Simulation summary

- Mg3Sb2P4 [P-43m]: WC volume of the conventional unit cell (9 atoms) 231.6 Å³, volume per atom 25.74 Å³
- CaYbIn4 [P-6m2]: DFT (r2SCAN) volume of the conventional unit cell 159.7 Å³, number of atoms in the cell 6
- Fr2Li2ZnHgSe4 [C222]: DFT (r2SCAN) volume of the conventional unit cell 562.7 Å³, number of atoms in the cell 20, volume per atom 28.13 Å³
- AlMnNbNi [F4̄3m, #216]: DFT (r2SCAN) volume of the conventional unit cell 210.8 Å³, number of formula units Z 4
- vacancy-ordered double perovskite Cs2TeBr6 [Fm-3m]: DFT (PBEsol) volume of the conventional unit cell 1285 Å³, number of atoms in the cell 36, volume per atom 35.71 Å³
- MgS₃Y₂ [P3̄m1, #164]: DFT (LDA) volume of the conventional unit cell 113.8 Å³, number of atoms in the cell 6, volume per atom 18.97 Å³
- TaSn3S4Se4 [P3m1]: rVV10 volume of the conventional unit cell (12 atoms) 305.7 Å³
- B₄NbZr [P6/mmm, #191]: WC volume of the conventional unit cell (6 atoms) 57.75 Å³